Within HISS, Re$_{3}$Si [No. 225] (remark: without LO-TO splitting) is found to have an ω$_{max}$(Γ) of 255 cm-1.
BiPt$_{3}$O$_{8}$ [No. 186] (T/K = 600) was studied in r2SCAN, where its ω at 50% κ$_{ph}$ accumulation equals 49 cm-1 and its ω at 90% κ$_{ph}$ accumulation equals 192 cm-1.
Within r2SCAN, Ba$_{3}$RhAu [No. 11] is found to have a mean net atomic charge of Ba from Bader analysis of 1.01 e, a mean net atomic charge of Rh from Bader analysis of -1.63 e and a mean net atomic charge of Au from Bader analysis of -1.39 e.
CePuAs$_{2}$ [No. 123] was studied in r2SCAN+rVV10, where its unscreened intraband plasma energy equals 1.40 eV, its lowest plasmon energy equals 11.47 eV, its α$_{s}$ (opaque sample) equals 63 %, its T$_{vis}$ of a 10 nm film equals 40 % and its absorptive part ε$_{2}$ of the interband dielectric function averaged from 800 to 2500 nm equals 10.
Ni$_{2}$PtAu [No. 129] was studied in r2SCAN, where its maximum ρλ over the transport axes equals 13.0 ×10⁻¹⁶ Ω m² and its spin polarisation of the current equals 60 %.
Cs$_{2}$SCl$_{4}$Br$_{2}$ [No. 139] was studied in PET-OMat-S+D3(BJ) (machine-learned potential), where its elastic tensor component C$_{44}$ equals 10.29 GPa, its ν$_{H}$ equals 0.268, its longitudinal sound velocity v$_{l}$ (polycrystalline) equals 2.583 km s⁻¹, its polycrystalline shear wave velocity equals 1.454 km s⁻¹ and its θ$_{D}$^el equals 153.1 K.
amorphous Al55Ba35B10 oxide was studied in r2SCAN+rVV10 (remark: a learned potential made the glass), where its specific mass equals 3.97 g/cm³.
Rb$_{2}$PaPuO$_{6}$ [No. 123] was studied in HSE06, where its calculated direct gap E$_{g}$^dir equals 2.66 eV.
KCuMnSe3 [P21/m] was studied in r2SCAN, for the best-conducting or the mean polarisation (remark: above a zero of ε1 at 0.82 eV that is too damped to count), where its lowest plasmon energy ħω_p (highest-conductivity or averaged polarization) equals 15.72 eV.
Within HSE06, the (001) surface of LaAuSe2 [Pbcm] (ending in half a plane of AuSe over LaSe, from the bulk band edges) is found to have a conduction band minimum below the vacuum level of 4.25 eV.
Ge$_{2}$ON$_{2}$ [No. 9] was studied in r2SCAN, where its electron band mass equals 0.31 m₀.
hexagonal gadolinium(III) chloride was studied in r2SCAN, where its mean net atomic charge of Gd from Bader analysis equals 2.13 e and its mean net atomic charge of Cl from Bader analysis equals -0.71 e.
Within r2SCAN+rVV10, FrPb$_{2}$Cl$_{5}$ [No. 140] is found to have an electron band mass of 0.79 m₀.
UZr2Se6 [P-31m] was studied in r2SCAN+rVV10, where its mean net atomic charge of U from Bader analysis equals 1.96 e, its mean net atomic charge of Zr from Bader analysis equals 2.03 e and its mean net atomic charge of Se from Bader analysis equals -1.00 e.
Within r2SCAN, NiMnS$_{4}$ [No. 74] is found to have a mean net atomic charge of Ni from Bader analysis of 0.76 e, a mean net atomic charge of Mn from Bader analysis of 1.33 e and a mean net atomic charge of S from Bader analysis of -0.52 e.
HfTi$_{2}$Si$_{6}$ [No. 21] was studied in PET-OMat-S (machine-learned potential), where its lowest zone-center optical phonon frequency (negative if imaginary) equals 100.5 cm-1.
Within r2SCAN, a (1 1 1) slab of manganese metal (Mn) [No. 213] (top layer 3 Mn, then Mn and, on the other side, top layer 3 Mn, then 3 Mn and 3 Mn) is found to have an averaged surface energy E$_{surf}$ of 1.87 J/m^2 and a mean surface stress (f$_{xx}$ + f$_{yy}$)/2 (tension positive) of 0.6 N/m.
Within HSE06 + SOC, CsMo$_{3}$Se$_{3}$ [No. 176] is found to have a S (undoped, 300 K) of -1 uV/K, a S (undoped, 600 K) of -3 uV/K and a S (undoped, 900 K) of -4 uV/K.
BeAgAuGeO$_{4}$ [No. 82] was studied in r2SCAN+D3(BJ)-ATM (remark: doubtful: the cell and its end members may not have kept one structure), where its mixing energy relative to BeAg$_{2}$GeO$_{4}$ and BeAu$_{2}$GeO$_{4}$ in the I-4 structure equals -3.796 meV/atom.
TmPtP [No. 187] was studied in r2SCAN, where its bulk modulus B$_{0}$ equals 143 GPa.
FeSi-type RuGe ([110] axis strained uniaxially by +1%) was studied in SevenNet-0 (machine-learned potential), where its energy difference ΔE with respect to the unstrained lattice equals 0.190 meV/atom and its uniaxial stress (+ tensile, − compressive) equals 0.509 GPa.
Within r2SCAN+rVV10 with HSE06 band edges, an Ag monovacancy in Ag$_{2}$In$_{2}$TeSe$_{3}$ [No. 5] (in the growth environment that most promotes this defect) is found to have a defect formation energy at the valence band maximum (q = 0) of 0.83 eV and a defect formation energy at the valence band maximum (q = -1) of 0.88 eV.
Within r2SCAN, Mg$_{3}$HfTi$_{2}$Ag$_{6}$ [No. 65] (with the lattice vectors of Mg$_{3}$HfTi$_{2}$Pd$_{6}$) is found to have an average nearest-neighbour interatomic distance of 2.749 Å and an average distance from the Ag site to its first coordination shell of 2.941 Å.
Na$_{6}$CoSe$_{4}$ [No. 186] was studied in r2SCAN, where its hole effective mass in the ab plane equals 31 m₀ and its m$_{h}$* along c equals 7.2 m₀.
Within r2SCAN, trigonal yttrium oxide sulfide (T/K = 600) is found to have a lattice thermal conductivity κ$_{L}$ in the a direction of 8.1 W/(m·K), a lattice thermal conductivity along the b axis of 8.1 W/(m·K) and a κ$_{ph}$ ∥ c of 5.9 W/(m·K).
Within r2SCAN, BaPtGe [No. 62] is found to have an ω$_{p}$ of 1.14 eV, a r.m.s. Fermi speed of 2.59 ×10⁵ m/s, a figure of merit ρ$_{0λ}$ of 106 ×10⁻¹⁶ Ω m², a minimum unscreened plasma frequency of 0.74 eV, a maximum Drude plasma frequency of 1.50 eV and a ρλ along the most favorable axis of 67.8 ×10⁻¹⁶ Ω m².
BaMoF$_{6}$ [No. 148] was studied in MACE-MPA-0 (machine-learned potential), where its volume equals 24.8 Å3/atom.
K$_{2}$AlH$_{5}$ [No. 123] was studied in r2SCAN, where its bulk modulus B$_{0}$ equals 22 GPa.
Within r2SCAN, HgPb3S4 [P-43m] is found to have a highest Γ-point phonon frequency of the simulation cell of 252.3 cm-1.
Within PBEsol, PbAg$_{2}$Se$_{2}$ [No. 164] is found to have an isotropic shear modulus μ (Hill approximation) of 18.27 GPa, a polycrystalline Young's modulus (Hill) of 49.93 GPa, an elastic tensor component C$_{11}$ of 87.17 GPa, an elastic tensor component C$_{12}$ of 50.39 GPa, an elastic tensor component C$_{13}$ of 49.55 GPa and an elastic tensor component C$_{33}$ of 87.01 GPa.
Within r2SCAN, SrAg$_{2}$TiF$_{8}$ [No. 10] is found to have an electron effective mass m* parallel to the reciprocal axis a* of 4.0 m₀, an electron m* (∥ c) of 7.5 m₀ and an electron effective mass along b of 16 m₀.
HfZrSi$_{2}$ [No. 38] was studied in r2SCAN, where its calculated bandgap energy equals 0.00 eV.